{"formula": "WReNi2Ir2", "sg": "P21/m", "xc": "r²SCAN", "cohesive energy [eV/atom]": 6.67, "states at Fermi level [per eV per atom]": 0.60}
{"formula": "Rb2K2H3(OH)", "sg": "Fmm2", "xc": "the Bethe-Salpeter equation (on r2SCAN's bands)", "binding energy of the lowest singlet exciton by the Bethe-Salpeter equation [eV]": 1.134, "height of the first bright exciton above the lowest singlet [meV]": 0.000, "total oscillator strength of the first bright exciton [per nm³]": 2.14, "best-polarised oscillator strength of the first bright exciton [per nm³]": 6.4, "height of the lowest singlet exciton above the lowest triplet [meV]": 593.2}